Calculations on W2ReS5Te (Cm) with HSE06+D3(BJ) yield an average volume per atom of 17.9 A^3/atom.
Calculations on YCu3Ga2 (P63/mmc) with GGA-PBEsol yield an elastic constant C33 of 152.1 GPa, an elastic constant C44 of 38.55 GPa, a ν_VRH of 0.330, a longitudinal sound speed in the polycrystalline material of 4.688 km/s, a S-wave velocity of the polycrystalline material of 2.361 km/s and a θD^el of 314.9 K.